Calculated properties

## hexagonal La<sub>6</sub>ZnSn<sub>2</sub> (space group P-62m)
r2SCAN results
V<sub>zz</sub>(Zn): -0.63 ×10²¹ V/m²
Zn-site field-gradient asymmetry parameter: 0.00
magnitude of C<sub>Q</sub>(Zn): 1.84 MHz
Zn NQR frequency ν<sub>NQR</sub> (highest line): 0.553 MHz
V<sub>zz</sub>(Sn): -1.33 ×10²¹ V/m²
Sn-site field-gradient asymmetry parameter: 0.00